Compound & Space group & Method & Remark & Result \\
\hline
clinobarylite (BaBe$_{2}$Si$_{2}$O$_{7}$) & - & r2SCAN with HSE06 band edges & only lower bounds & p-type pinning level above the valence band edge 1.48 eV; n-type pinning energy below the conduction band minimum 1.54 eV \\
RbS$_{2}$AtO$_{8}$ & #12 & DFT-r2SCAN & - & r2SCAN band gap before spin-orbit correction 3.05 eV \\